Ga2SrS2Se2 (space group Cccm) by r2SCAN => lowest zone-centre optic mode frequency (negative when imaginary) 52.85 cm-1
PbZnCuAgTe4 (space group I-4) by PBEsol (remark: metallic, and in good metals electrons carry most of the heat; the lattice part leaves out scattering by electrons, so may be too high) => lowest zone-centre optic mode frequency (negative when imaginary) 36.67 cm-1, lattice thermal conductivity at 300 K, averaged over x, y and z 3.345 W/(m K), in-plane (⊥ c) lattice thermal conductivity at 300 K 3.499 W/(m K), lattice thermal conductivity κL along c at 300 K 3.036 W/(m K), average lattice thermal conductivity of the isotopically pure crystal at 300 K 3.367 W/(m K)
Mg2MnHf3Ir6 (space group Immm) by PET-OMat-S (machine-learned potential) => lowest zone-centre optic mode frequency (negative when imaginary) 75.97 cm-1
CuLaGe2 (space group R-3m) by PET-OMat-S (machine-learned potential) => lowest zone-centre optic mode frequency (negative when imaginary) 98.28 cm-1
TiHgCu2S4 (space group I-42m) by HSE06 => lowest zone-centre optic mode frequency (negative when imaginary) 45.16 cm-1
CaAu2GaAl (space group I-4m2) by PBEsol => lowest zone-centre optic mode frequency (negative when imaginary) 60.14 cm-1, phonon contribution to the basal-plane electrical resistivity at 300 K 14.33 μΩ-cm, c-axis electron-phonon resistivity at 300 K 22.02 μΩ-cm, electron-phonon coupling strength λ 0.596, electron mean free path at 300 K 6.819 nm
GeC (space group P-6m2), -3% biaxial strain in the (0001) plane by CHGNet 0.3.0 (machine-learned potential) => lowest zone-centre optic mode frequency (negative when imaginary) 49.56 cm-1
ordered MgS0.5Se0.5 (space group I4_1/amd), P = 2 GPa by PBEsol => lowest zone-centre optic mode frequency (negative when imaginary) 91.06 cm-1
BiSnCu (space group F-43m) by PET-OMat-S (machine-learned potential) => lowest zone-centre optic mode frequency (negative when imaginary) 68.77 cm-1
R-phase FeBiO3, under biaxial strain of -1% in the (10-10) plane by PET-OMat-S (machine-learned potential) => lowest zone-centre optic mode frequency (negative when imaginary) 85.86 cm-1
PbCuAgGeS3Se (space group P1) by HSE06 => lowest zone-centre optic mode frequency (negative when imaginary) 13.17 cm-1
Sc2InGaN4 (space group Cmmm) by r2SCAN => lowest zone-centre optic mode frequency (negative when imaginary) 82.52 cm-1